Calculated properties

Crystal & Symmetry & System & Method & me* [m_e] & lab value \\
\hline
rhombohedral CaPb3Br8 & #166 & - & r²SCAN+rVV10 & 0.65 & - \\
rhombohedral Gd7RuI12 & #148 & - & r²SCAN+rVV10 & 30.00 & - \\
rh-In2O3 & - & +6.75% [1-100]/[11-20] shear strain & DFT-r2SCAN & 0.19 & unstrained In2O3 (Ia-3): electron mass 0.3 m_e (density-of-states) \\
HgBeTe2 & Pna21 & - & r²SCAN+rVV10 & 0.32 & - \\